First-principles data

crystal  symmetry  case  theory  remark  result
a-Y0.6La0.4O1.5/InAs gate stack  -  -  r²SCAN with hybrid band edges  a learned potential made the glass; this method failed its lab check  conduction band offset (CBO, Y0.6La0.4O1.5 relative to InAs) 3.129 eV; valence band offset (VBO, hole barrier) 1.969 eV
NbAs  I41md, No. 109  -  CHGNet 0.3.0 (machine-learned potential)  -  lowest zone-center optical phonon frequency (negative if imaginary) 83.58 cm^-1
C3H11AlOSi  C2/c, No. 15  electron transport  HSE06 with spin–orbit coupling  -  largest ratio of power factor to scattering time at 300 K 4.8 ×10¹⁰ W/(m K² s); largest ratio of power factor to scattering time at 600 K 10 ×10¹⁰ W/(m K² s); largest ratio of power factor to scattering time at 900 K 13 ×10¹⁰ W/(m K² s)
Sc2CF2  P-3m1, No. 164  native F interstitial, in the growth environment that most promotes this defect  r²SCAN+rVV10 with HSE06 band edges  further charges may be stable  formation energy ΔE_f with the Fermi level at the center of the bandgap 2.04 eV
CrRu2In  R-3m, No. 166  -  DFT (PBEsol)  not the ground state  V/N 14 Å^3/atom
cubic VFeSb(110) on tetragonal Sr2TiO4(001)  -  -  r²SCAN+rVV10  -  ideal work of separation 1.38 J/m²; minimum distance across the interface d_min 1.74 angstrom; interface dipole potential 3.48 eV
SrCa8As6  R-3, No. 148  at a temperature of 600 K  r²SCAN+rVV10  -  lattice contribution to the thermal conductivity parallel to a 1.1 W/m-K; κ_L,b 1.1 W/m-K; c-axis phonon thermal conductivity k_ph 1.2 W/m-K
amorphous Co-B-Ta (30 at.% B and 11 at.% Ta, balance Co)  -  -  r2SCAN meta-GGA  a learned potential made the glass; this method failed its lab check  phonon contribution to the thermal conductivity at 300 K 0.70 W/m-K
alpha-quartz SiO2  P3221  C on O's site next to Zr on Si's site  PBE0  C_O–Zr_Si(+2) may not be converged; the host may rearrange around C_O–Zr_Si(+1)  (2+/+) defect level above the top of the valence band 2.82 eV
Sc2S3  C2/m, No. 12  N atom occupying a S lattice site, 4i site at (0.26, 0, 0.76), under the growth conditions most favorable for the defect  r²SCAN with HSE06 band edges  -  defect formation energy of the +1 charge state for E_F at the valence band edge 1.91 eV; defect formation energy of the -1 charge state for E_F at the valence band edge 2.57 eV
tetragonal Fe2B(001) on tetragonal NbAs(001)  -  -  r²SCAN+rVV10  -  minimum distance across the interface d_min 2.22 angstrom
Tl2Pb(SeO4)2  R-3m, No. 166  -  r²SCAN+rVV10  -  elastic modulus c11 65.1 GPa; elastic modulus c12 44.6 GPa; elastic modulus c13 33.4 GPa; elastic modulus c33 71.3 GPa; elastic modulus c44 16.4 GPa; elastic modulus c14 1.0 GPa
K2AgSb  Cmcm  holes  r²SCAN with spin–orbit coupling  The undoped crystal's own electrons and holes change the coefficient by 10 μV/K or more up to 10¹⁸ per cm³ at 900 K, and the second set's often at heavier doping and lower temperature too. Those values hang on the gap, and on giving electrons and holes the same relaxation time. r2SCAN usually makes a gap too narrow. HSE06 gives these bands a gap of 1.67 eV  S at carrier concentration 1e+18 cm⁻³ and T = 600 K 752 uV/K; S at carrier concentration 1e+19 cm⁻³ and T = 600 K 554 uV/K; S at carrier concentration 1e+20 cm⁻³ and T = 600 K 360 uV/K; S at carrier concentration 1e+21 cm⁻³ and T = 600 K 182 uV/K
SrTaO3  Imma, No. 74  -  HSE06 hybrid DFT  -  electronic density of states near the Fermi level (within about 0.4 eV) 0.197 states/eV per atom
InGaAs2  -  (110)-cut slab, thickness t ≈ 8 Å  HSE06 hybrid DFT  -  conduction band minimum below the vacuum level 3.7 eV
Ca3Cu2Zn2Si4  Immm, No. 71  -  r2SCAN meta-GGA  -  shear modulus 47.2 GPa; elastic modulus (E) 117 GPa; Poisson's ratio ν 0.24; density 3.95 g/cc; bulk modulus 72.5 GPa; universal anisotropic index 0.40
Pd2CuIn  P4/mmm, No. 123  -  r2SCAN meta-GGA  -  mean net atomic charge of Pd from Bader analysis -0.44 e; mean net atomic charge of Cu from Bader analysis 0.13 e; mean net atomic charge of In from Bader analysis 0.74 e
Sc6C2AsSe3  C2/m  -  r2SCAN meta-GGA  -  bare plasma frequency ω_pl 2.81 eV; square root of the mean-square Fermi velocity 5.01 ×10⁵ m/s; electrical resistivity times electron MFP 32.1 ×10⁻¹⁶ Ω m²; smallest intraband plasma frequency 2.27 eV; maximum plasma frequency 3.28 eV; product of resistivity and electron mean free path along the most favourable axis 24.8 ×10⁻¹⁶ Ω m²
Ba3Zn5In2O11  F-43m  at 300 K  r2SCAN meta-GGA  -  100 × F_cubic/F_harmonic at classical thermal displacements 20; % of heat-carrying phonon scattering from 4ph processes 5; percentage contribution of tunneling to thermal conductivity 17
Fe2Mo2O7(SeO3)2·H2O  C2/c, No. 15  -  r²SCAN+U  -  per-atom electron population of the occupied Fe(3d) states 5.6; Fe 3d-band center vs. VBM (occupied states) -5.65 eV; per-atom electron population of the occupied Mo(4d) states 3.3; Mo 4d-band center vs. VBM (occupied states) -4.08 eV; per-atom electron population of the occupied H(1s) states 0.3; H 1s-band center vs. VBM (occupied states) -7.55 eV
SrHg3  P63/mmc, No. 194  -  r2SCAN meta-GGA  -  maximum phonon energy 14 meV
La2Mg4CuAu  Amm2, No. 38  -  r2SCAN meta-GGA  -  interband imaginary permittivity ε″ at 3 eV 6.0; interband imaginary permittivity ε″ at 5 eV 5.3
lindbergite (MnC2O4·2H2O)  -  -  r²SCAN+U+rVV10 and HSE06  -  vibrational frequency with the highest IR intensity 3497 cm^-1; infrared intensity I_IR of the strongest IR-active phonon 2728 km/mol; total IR intensity 10589 km/mol; largest ω_LO among the polar modes 3577 cm^-1
rock-salt SrS  Fm-3m, No. 225  interstitial H  r²SCAN+rVV10 with HSE06 band edges  -  E_ZPL (electron capture, initial charge 0) 1.73 eV; Franck–Condon relaxation energy on electron trapping by the 0 charge state 0.85 eV; mean energy of the phonons coupled to electron capture by a center of charge 0 25 meV; lower limit on the Huang–Rhys factor for electron capture by a center of charge 0 34.2; classical barrier for nonradiative electron capture in the 0 charge state 0.23 eV; E_em (radiative e⁻ capture, initial charge 0) 0.88 eV